C15 SrPt2 was studied in r2SCAN meta-GGA, where its unit-cell volume (24 atoms) equals 478.3 Å³.
Within DFT (PBE), Zr5Ir6Ge6 (Im-3m, #229) is found to have a unit cell volume (Z = 2) of 583.1 Å³.
Within r2SCAN meta-GGA, KPb2 (Imma, #74) is found to have a conventional cell volume of 433.0 Å³, a number of formula units Z of 4 and a volume per atom of 36.08 Å³.
Pb2PdO3 (Immm) was studied in MACE-MPA-0 (machine-learned potential), where its unit-cell volume (12 atoms) equals 193.8 Å³.
scandium monoselenide (ScSe) (P63/mmc, #194) was studied in optB88-vdW, where its volume of the conventional unit cell equals 83.93 Å³ and its number of atoms in the cell equals 4.
K2Na2PbO4 (C2/m) was studied in HSE06 hybrid DFT, where its volume of the conventional unit cell (18 atoms) equals 305.4 Å³ and its volume per atom equals 16.97 Å³.
Within PET-OMAD-S+D3(BJ) (machine-learned potential), CdSbI (P21/m, #11) (remark: doubtful) is found to have a unit cell volume of 211.1 Å³, a number of formula units Z of 2 and a volume per atom of 35.18 Å³.
Within PET-MAD-S 1.6 (machine-learned potential), YAlN2 (R-3m, #166) is found to have a unit-cell volume (hexagonal axes) of 274.0 Å³, a number of formula units Z of 6 and a volume per atom of 11.41 Å³.
Within r2SCAN+D3(BJ), CuC2N2Te2 (P-1, #2) is found to have a unit cell volume (Z = 1) of 143.7 Å³.
Ca2TaSnO6 (R3, #146) was studied in MACE-MPA-0 (machine-learned potential), where its volume of the conventional unit cell (hexagonal axes) equals 425.0 Å³, its number of formula units Z equals 3 and its volume per atom equals 14.17 Å³.
Rh4Cu (I4/m) was studied in SOGGA, where its volume of the conventional unit cell (Z = 2) equals 130.2 Å³.
Within r2SCAN meta-GGA, Zn2Mg2SSe3 (P3m1, #156) is found to have a unit-cell volume of 188.6 Å³ and a number of formula units Z of 1.
NbGa (Pnma, #62) was studied in HISS, where its unit cell volume (Z = 4) equals 130.1 Å³.
cupric selenide (CuSe) (P4/nmm, #129) was studied in PBE+D3(BJ), where its unit cell volume equals 72.34 Å³, its number of formula units Z equals 2 and its volume per atom equals 18.08 Å³.
Within PET-OMAD-S (machine-learned potential), TiNbGe2Si2 (F222, #22) is found to have a cell volume V of 357.3 Å³ and a number of atoms in the cell of 24.
Within DFT (PBE), B2 TiPt is found to have a unit cell volume of 32.08 Å³ and a number of atoms in the cell of 2.
Within rigid-ion Morse (force field), GeSiO4 (P21/c) is found to have a conventional cell volume of 106.5 Å³ and a number of atoms in the cell of 12.
Within r2SCAN meta-GGA, LiNi3H4 (Pm-3m, #221) is found to have a unit cell volume of 49.36 Å³, a number of atoms in the cell of 8 and a volume per atom of 6.170 Å³.
Zr8In4Al3Ga (I4/mmm, #139) was studied in PET-OMat-S (machine-learned potential), where its conventional cell volume equals 663.1 Å³ and its number of formula units Z equals 2.
Within CHGNet 0.3.0 (machine-learned potential), NaLi2MoO4 (P-42c, #112) (remark: doubtful: it relaxed to a cell whose proportions differ from the given one's by over 8%) is found to have a cell volume of 207.0 Å³ and a number of atoms in the cell of 16.
CsTaMoSe2S2 (Pmm2, #25) was studied in r2SCAN+rVV10, where its unit cell volume (14 atoms) equals 343.8 Å³.
Within HSE06 hybrid DFT, CaZn2N2 (P-3m1) is found to have a unit cell volume (5 atoms) of 61.60 Å³.
Within DFT (PBEsol), Ta4V6PbSi (P-3m1) is found to have a unit cell volume of 182.1 Å³ and a number of formula units Z of 1.
Within rev-vdW-DF2, Ag2HfBr5I (I4mm, #107) is found to have a volume of the unit cell of 640.5 Å³ and a number of formula units Z of 2.